DFT results

| Compound | Symmetry | System | Theory | Result |
|---|---|---|---|---|
| rhombohedral Nb6Ti7 | R-3m | on the lattice of Nb6Mn7 | HSE | calculated bandgap 0.0 eV |
| Fm-3m ThN(111) on P63/mmc AuSn(10-11), fit 3 | - | - | r2SCAN+rVV10 | interfacial work of separation 2.71 J m-2; shortest interfacial contact distance 3.03 Å; ΔΦ (ThN relative to AuSn) -0.679 eV |
| cubic In3Li | Pm-3m | on the lattice of In3Ga | HSE | calculated bandgap 0.0 eV |
| trigonal TlMgAlCl6 | P312 | - | r2SCAN+rVV10 | mean Tl Bader volume 33.2 Å³; mean Mg Bader volume 5.4 Å³; mean Al Bader volume 4.2 Å³; mean Cl Bader volume 31.0 Å³ |